compound; symmetry; functional; result
Hf3ZrRh2; P4mm; r2SCAN; "partial DOS of Hf 5d states at E_F per eV and Hf atom 0.55; partial DOS of Zr 4d states at E_F per eV and Zr atom 0.60; partial DOS of Rh 4d states at E_F per eV and Rh atom 0.59"
HfRuAl; Cmcm; r2SCAN; "partial DOS of Hf 5d states at E_F per eV and Hf atom 0.50; partial DOS of Ru 4d states at E_F per eV and Ru atom 0.41; partial DOS of Al 3p states at E_F per eV and Al atom 0.40"